Computed values

Crystal	Symmetry	Method	Remark	Mixing enthalpy with respect to R-3m Bi2AsSe and R-3m Sb2AsSe [meV/atom]
Bi2Sb4As3Se3	#2	BEEF-vdW	doubtful: it includes the strain energy of another functional's geometry	2.465